Crystal; Symmetry; Functional; Remark; Result
CdZnSSe; Pmn21; DFT-r2SCAN; -; "unit-cell volume 191.9 Å³; number of atoms in the cell 8"
Rb2CuNiF6; #5; r2SCAN+U; -; "unit-cell volume (Z = 4) 550.8 Å³; volume per atom 13.77 Å³"
NaCrO2; #186; DFT-PBE; -; unit-cell volume (Z = 2) 83.76 Å³
Na3Pb2NbS6; #12; DFT-r2SCAN; -; "unit-cell volume 548.9 Å³; number of formula units Z 2"
Na2TiCrO6; P4/mmm; DFT-r2SCAN; -; unit-cell volume (10 atoms) 106.5 Å³
Be2B2O5; #15; DFT-PBE; -; unit-cell volume (36 atoms) 360.0 Å³
zinc-blende SnGe; -; vdW-DF-cx; -; "unit-cell volume 236.9 Å³; number of formula units Z 4; volume per atom 29.61 Å³"
Zn3Cu; #194; WC; -; "unit-cell volume 100.6 Å³; number of atoms in the cell 8"
MgCuZn2O4; #8; MACE-MPA-0 (machine-learned potential); -; "unit-cell volume (16 atoms) 195.8 Å³; volume per atom 12.24 Å³"
Sc2AuGa3; #156; DFT-r2SCAN; -; unit-cell volume (Z = 1) 109.7 Å³
Ge2Sb2Se2Te3; #8; DFT-PBEsol; -; "unit-cell volume 508.4 Å³; number of formula units Z 2"
KCu4AsS4; #4; revPBE; it relaxed far from the starting structure; unit-cell volume (20 atoms) 435.8 Å³
RbAlSi2Te6; #1; r2SCAN+rVV10; -; "unit-cell volume 341.8 Å³; number of atoms in the cell 10"
In3AlO6; #146; MACE-MPA-0 (machine-learned potential); -; "unit-cell volume (hexagonal axes) 357.0 Å³; number of formula units Z 3"
HfNbCSe; #187; mBEEF; -; "unit-cell volume 119.7 Å³; number of atoms in the cell 8; volume per atom 14.97 Å³"
BaAl2Ge2; I4/mmm; DFT-PBEsol; -; unit-cell volume (10 atoms) 224.6 Å³